First-principles data

hexagonal Cs3Tl3Cr2Se6 (cesium thallium chromium selenide) [#189] | GGA-PBE | density 4.85 g/cm³ | energy above competing phases 15 meV/atom | cohesive energy 2.99 eV/atom
CsNiCrCl6 [Cmc21] | r2SCAN+rVV10 | largest atomic moment 2.60 μB | magnetisation 0.00 T | lead of parallel spins over the best other order -1 meV per magnetic atom
hexagonal CoBeB (cobalt beryllium boride) [#189] | r2SCAN meta-GGA | largest atomic moment 0.72 μB | size of the spin polarisation at Fermi level 14 %
monoclinic TlGa2ClF6 [#8] | r2SCAN meta-GGA | density 5.36 g/cm³ | cohesive energy 3.97 eV/atom
trigonal SrCdSe2 (strontium cadmium selenide) [#156] | r2SCAN meta-GGA | formation energy -1.45 eV/atom
orthorhombic V-Ir compound VIr2 [#71] | GGA-PBE | volume 14.1 Å³/atom
rhombohedral LiScS2 (lithium scandium sulfide) [#166], at p = 8 GPa | DFT-LDA | calculated smallest direct gap 2.199 eV
hexagonal Zr3Nb2Ge3 (zirconium niobium germanide) [#193] | r2SCAN meta-GGA | density 7.56 g/cm³ | energy above competing phases 19 meV/atom | cohesive energy 6.00 eV/atom | states at Fermi level 0.56 per eV per atom
tetragonal Cs2MnBr5 (cesium manganese bromide) [#123] | r2SCAN meta-GGA | largest atomic moment 3.79 μB | magnetisation 0.00 T | lead of parallel spins over the best other order -58 meV per magnetic atom
Ta3RuC3 [P4/mmm], interstitial Ni | r2SCAN meta-GGA | binding energy of one added Ni atom -3.42 eV | volume that one added Ni atom takes up 11.4 Å³ | change of the cell's net moment with one Ni atom added 0.00 μB
hexagonal Y2Cu2I (yttrium copper iodide) [#187] | r2SCAN meta-GGA | volume 24.4 Å³/atom
MnPtAs [P4/nmm] | r2SCAN meta-GGA | largest atomic moment 4.02 μB | magnetisation 0.96 T | size of the spin polarisation at Fermi level 39 % | lead of parallel spins over the best other order 46 meV per magnetic atom
fcc palladium, (001) plane strained biaxially by -2% | GGA-PBEsol | resistivity times mean free path, ρλ (in the basal plane) 3.866 10⁻¹⁶ Ω m² | resistivity times mean free path, ρλ (along c) 3.984 10⁻¹⁶ Ω m² | energy relative to the unstrained cell 6.488 meV/atom | mean in-plane stress, positive in tension -3.661 GPa
tetragonal Mg-Rh-Hg compound Mg3Rh2Hg [#123] | r2SCAN meta-GGA | phonon-limited resistivity at 300 K along the best direction in r2SCAN 6.90 μΩ cm
tetragonal Ta-Ru-Al compound Ta3Ru2Al [#123] | GGA-PBEsol | lowest optical phonon at the zone centre (negative if imaginary) 72.67 cm⁻¹ | resistivity from phonons at 300 K (in the basal plane) 35.60 μΩ cm | resistivity from phonons at 300 K (along c) 129.1 μΩ cm | electron-phonon coupling constant λ 0.710 | electrons' mean free path at 300 K 4.190 nm
RbSr2AsBr2 [P-6m2] | r2SCAN meta-GGA (remark: doubtful) | static dielectric constant 9.4
monoclinic HfZr2TaS8 (hafnium zirconium tantalum sulfide) [#10], at the lattice parameters of HfZr2TaSe8 | optB88-vdW | density of states within about 0.4 eV of the Fermi level 0.304 states/eV per atom
rhombohedral lithium hexafluoroaurate [#148] | r2SCAN meta-GGA | calculated widest gap near the Fermi level 2.644 eV | calculated gap between filled and empty levels 2.644 eV
trigonal SnSeS [#164], temperature: 300 | Boltzmann equation in r2SCAN+rVV10 | mean lattice thermal conductivity at 300 K by the Boltzmann equation in r2SCAN 7.94 W/(m K) | lattice thermal conductivity in its worst direction at 300 K by the Boltzmann equation in r2SCAN 0.80 W/(m K) | ratio of the lattice thermal conductivity in r2SCAN with dispersion forces at 300 K in the best direction to that in the worst 14.3 | mean width of the phonons, as a share of their frequency, in r2SCAN with dispersion forces at 300 K 1.9 % | share of the lattice thermal conductivity that is tunnelling between modes at 300 K by the Boltzmann equation in r2SCAN 1 %
hexagonal Gd-Ni compound GdNi [#194] | GGA-PBE | formation energy -0.13 eV/atom [measured: GdNi (Cmcm): formation enthalpy = -60 kJ/mol (298 K, high temperature calorimetry)]
cubic BAs [F-43m], +1.2% biaxial strain in the (110) plane | PBEsol on HSE06 bands with spin–orbit coupling | electron mobility at 300 K (mean over directions) 1503 cm²/(V s) | electron mobility at 300 K (in the strained plane, on average) 1639 cm²/(V s) | electron mobility at 300 K (normal to the strained plane) 1231 cm²/(V s) | hole mobility at 300 K (mean over directions) 4029 cm²/(V s) | hole mobility at 300 K (in the strained plane, on average) 2456 cm²/(V s) | hole mobility at 300 K (normal to the strained plane) 7174 cm²/(V s)
monoclinic Rb2HgS2 (rubidium mercury sulfide) [#12] | HSE06 hybrid DFT | calculated least direct gap 3.53 eV
rhombohedral CrMoN2 (chromium molybdenum nitride) [#160] | r2SCAN meta-GGA | density 7.66 g/cm³ | cohesive energy 5.30 eV/atom | states at Fermi level 0.25 per eV per atom
orthorhombic RbCr2SbO6 [#63] | r2SCAN+U | largest atomic moment 2.47 μB | magnetisation 0.00 T | lead of parallel spins over the best other order -8 meV per magnetic atom